First-principles data

r2SCAN run on Ca2CdO3 [P-3m1] finished: unit-cell volume = 81.64 Å³, number of formula units Z = 1
HSE12 run on Co2Ru4Ni6Cu3 [No. 12] (remark: doubtful) finished: unit cell volume = 377.6 Å³, number of formula units Z = 2, volume per atom = 12.59 Å³
r2SCAN run on MgHfCo2 [No. 225] finished: cell volume (16 atoms) = 233.9 Å³
MACE-MPA-0 (machine-learned potential) run on LaFeNiSi2 [I-4m2] finished: conventional cell volume (Z = 2) = 163.2 Å³
r2SCAN run on Y3Rh7P2 [No. 65] finished: volume of the unit cell (24 atoms) = 403.4 Å³
r2SCAN run on LaIr3B2 [P6/mmm] finished: conventional cell volume (6 atoms) = 83.33 Å³
r2SCAN run on NaTaO2 [No. 194] finished: cell volume = 86.76 Å³, number of atoms in the cell = 8
r2SCAN+rVV10 run on TlInS2-III [P63/mmc] finished: cell volume = 189.6 Å³, number of formula units Z = 2
r2SCAN run on Sr2ScSn2 [No. 127] finished: volume of the unit cell = 323.1 Å³, number of formula units Z = 2
PBE run on PtIr3GeSi3 [Pm] finished: unit-cell volume = 120.4 Å³, number of atoms in the cell = 8, volume per atom = 15.05 Å³
SevenNet-0 (machine-learned potential) run on MgCd2Zn2O5 [P1] finished: conventional cell volume (10 atoms) = 140.7 Å³, volume per atom = 14.07 Å³
TM run on Rb2TiF4Cl2 [No. 12] finished: cell volume = 358.4 Å³, number of atoms in the cell = 18
PBE run on Ti6AlN7 [No. 12] finished: volume of the unit cell (28 atoms) = 264.6 Å³, volume per atom = 9.448 Å³
r2SCAN run on Y6C3S2 [No. 12] finished: volume of the unit cell (22 atoms) = 448.4 Å³
r2SCAN run on Hg2GeS4 [P-42m] finished: conventional cell volume = 174.2 Å³, number of formula units Z = 1, volume per atom = 24.89 Å³
r2SCAN+rVV10 run on Cs4Zr15C12O6 [P-3] finished: cell volume V = 879.9 Å³, number of atoms in the cell = 37
r2SCAN+rVV10 run on Cs4Au2HBr [No. 10] finished: volume of the unit cell (8 atoms) = 345.2 Å³, volume per atom = 43.15 Å³
r2SCAN+U run on Cs2NaUCl6 [Fm-3m] finished: unit cell volume (40 atoms) = 1321 Å³, volume per atom = 33.02 Å³
HISS run on LaLuScMg3 [No. 139] finished: conventional cell volume = 653.4 Å³, number of formula units Z = 4
r2SCAN run on HfTiB2 [No. 31] finished: cell volume = 94.30 Å³, number of atoms in the cell = 8
PET-OMat-S (machine-learned potential) run on TaMnPt2 [No. 139] finished: unit-cell volume (8 atoms) = 122.1 Å³, volume per atom = 15.26 Å³
OFR2 run on CsRb3Tl2Ag2Te4 [No. 6] finished: unit cell volume = 448.7 Å³, number of formula units Z = 1
PBEsol run on Y2TaNbN4O2 [No. 6] finished: unit cell volume (10 atoms) = 128.1 Å³
MACE-MPA-0 (machine-learned potential) run on CuSn2 [Pnnm] (remark: doubtful: it relaxed to a cell whose proportions differ from the given one's by over 8%) finished: cell volume V (6 atoms) = 139.6 Å³
r2SCAN+rVV10 run on Zr3Ge [No. 121] finished: cell volume = 669.1 Å³, number of atoms in the cell = 32
HISS+SOC run on Pd4Au3Al [No. 139] finished: conventional cell volume = 249.4 Å³, number of formula units Z = 2
r2SCAN+rVV10 run on CdMoTe2 [No. 8] finished: cell volume (48 atoms) = 1460 Å³
PBE+U run on Ag2VO3F [No. 15] finished: unit cell volume (Z = 8) = 870.8 Å³, volume per atom = 15.55 Å³
r2SCAN run on AgGa [No. 187] finished: unit-cell volume = 33.97 Å³, number of formula units Z = 1, volume per atom = 16.99 Å³
HSE06 run on TaZrWMo [No. 99] finished: unit cell volume = 70.20 Å³, number of atoms in the cell = 4
r2SCAN run on GaPbIO6 [P312] finished: unit cell volume = 125.0 Å³, number of atoms in the cell = 9
SevenNet-l3i5 (machine-learned potential) run on SrLaNi2Sb2 [No. 164] finished: unit cell volume (Z = 1) = 146.5 Å³, volume per atom = 24.42 Å³